TlBiTe2 (space group No. 166) by DFT-PBEsol (remark: without LO-TO splitting) -> top zone-centre optical mode 108 cm⁻¹